We ran DFT (r2SCAN) on tetragonal LiAgO (I4/mmm, #139) and found that its volume of the conventional unit cell is 317.0 Å³, its number of formula units Z is 8 and its volume per atom is 13.21 Å³.